{"compound": "Ba2GaTaO6", "space_group": "Fm-3m", "method": "G0W0+BSE", "binding energy of the lowest direct exciton [eV]": 1.010, "refractive index at 589 nm with excitons": 2.114}
{"compound": "AsSeCl", "space_group": "P21/m", "system": "sheet, 1 layer", "method": "G0W0+BSE", "binding energy of the lowest direct exciton [eV]": 0.753, "energy of the lowest bright exciton [eV]": 1.990}
{"compound": "LaPtSbO6", "space_group": "No. 149", "method": "G0W0+BSE", "remark": "doubtful", "binding energy of the lowest direct exciton [eV]": 1.791, "refractive index at 589 nm with excitons": 2.075}
{"compound": "cristobalite-type GeO2", "space_group": "No. 92", "method": "HSE06+BSE", "binding energy of the lowest direct exciton [eV]": 0.880, "refractive index at 589 nm with excitons": 1.774, "experiment": "GeO2 (quartz, P3121): refractive index 1.735"}
{"compound": "Zr3TiO8", "space_group": "No. 215", "system": "-2.4% (001) biaxial strain", "method": "HSE06+BSE", "binding energy of the lowest direct exciton [eV]": 0.617, "energy of the lowest bright exciton [eV]": 4.739, "refractive index at 589 nm with excitons": 2.356}
{"compound": "Cl", "space_group": "No. 14", "system": "at 4.5 GPa", "method": "G0W0+BSE", "binding energy of the lowest direct exciton [eV]": 1.028, "energy of the lowest bright exciton [eV]": 3.393, "refractive index at 589 nm with excitons": 2.360}
{"compound": "La2ScInO6", "space_group": "No. 12", "method": "G0W0+BSE", "remark": "doubtful", "binding energy of the lowest direct exciton [eV]": 0.495, "energy of the lowest bright exciton [eV]": 5.577, "refractive index at 589 nm with excitons": 2.178}
{"compound": "ScAgMo2O8", "space_group": "No. 164", "method": "HSE06+BSE", "binding energy of the lowest direct exciton [eV]": 1.483, "energy of the lowest bright exciton [eV]": 3.850, "refractive index at 589 nm with excitons": 2.066}
{"compound": "SrCu2O2", "space_group": "No. 141", "method": "HSE06+BSE", "binding energy of the lowest direct exciton [eV]": 0.355, "refractive index at 589 nm with excitons": 2.556}
{"compound": "Li2SnF6", "space_group": "P-31m", "method": "HSE06+BSE", "binding energy of the lowest direct exciton [eV]": 2.383, "energy of the lowest bright exciton [eV]": 5.680, "refractive index at 589 nm with excitons": 1.534}
{"compound": "PbTa2O6", "space_group": "No. 162", "method": "HSE06+BSE", "binding energy of the lowest direct exciton [eV]": 0.385, "energy of the lowest bright exciton [eV]": 4.047, "refractive index at 589 nm with excitons": 2.292}
{"compound": "BaLa2SnO6", "space_group": "No. 146", "system": "uniaxial [0001] strain of -3%", "method": "HSE06+BSE", "remark": "doubtful", "binding energy of the lowest direct exciton [eV]": 0.498, "energy of the lowest bright exciton [eV]": 4.613, "refractive index at 589 nm with excitons": 2.092}
{"compound": "Na2BaSnCl6", "space_group": "R3", "system": "on the lattice of Na2SrSnCl6", "method": "HSE06+BSE", "binding energy of the lowest direct exciton [eV]": 0.884, "energy of the lowest bright exciton [eV]": 3.864, "refractive index at 589 nm with excitons": 2.037}
{"compound": "Na2PdH6", "space_group": "No. 225", "system": "uniaxial [001] strain of +2%", "method": "HSE06+BSE", "binding energy of the lowest direct exciton [eV]": 0.781, "energy of the lowest bright exciton [eV]": 4.180, "refractive index at 589 nm with excitons": 2.184}
{"compound": "AgTl2AlF6", "space_group": "No. 225", "method": "HSE06+BSE", "binding energy of the lowest direct exciton [eV]": 1.927, "refractive index at 589 nm with excitons": 1.865}
{"compound": "LaAsO4", "space_group": "I41/amd", "method": "HSE06+BSE", "remark": "doubtful", "binding energy of the lowest direct exciton [eV]": 0.797, "refractive index at 589 nm with excitons": 1.877}